First-principles data

Within r2SCAN+rVV10, PdSeI2 [P-1] is found to have a formation energy of -0.2 eV/atom. Within r2SCAN+rVV10, ordered Cd0.5Zn0.5Te [P-4m2] is found to have a bulk over shear modulus of 2.61, a longitudinal sound speed of 3.52 km/s, a transverse sound speed of 1.77 km/s, a mean sound speed of 1.99 km/s, a Debye temperature of 188 K and a minimum lattice thermal conductivity of 0.40 W/(m K). Within SCAN+rVV10, ZnInGaHfN4 [Pm] (remark: doubtful) is found to have a hole mass (harmonic mean over directions) of 0.400 m_e. Ru2PS3 [P2_1] was studied in DFT-PBEsol, where its volume equals 15 Å³/atom.